Simulation summary

In7Te10 (R32, rhombohedral) by r²SCAN → Kurtz–Perry effective second-harmonic generation coefficient d_KP 19.3 pm/V, largest nonlinear optical coefficient d with fundamental and second harmonic polarised in the same direction 27.9 pm/V, Miller coefficient 0.047 pm/V
TeSe2 (P21, monoclinic) by r²SCAN → Kurtz–Perry effective second-harmonic generation coefficient d_KP 192 pm/V, largest nonlinear optical coefficient d with fundamental and second harmonic polarised in the same direction 372 pm/V, Miller coefficient 0.168 pm/V
Ca2Sr2SbAsO (I4mm, tetragonal) by r²SCAN → Kurtz–Perry effective second-harmonic generation coefficient d_KP 3.07 pm/V, largest nonlinear optical coefficient d with fundamental and second harmonic polarised in the same direction 3.44 pm/V, Miller coefficient 0.014 pm/V
LaTeF (P-6m2, hexagonal) by r²SCAN → Kurtz–Perry effective second-harmonic generation coefficient d_KP 39.4 pm/V, largest nonlinear optical coefficient d with fundamental and second harmonic polarised in the same direction 57.1 pm/V, Miller coefficient 0.177 pm/V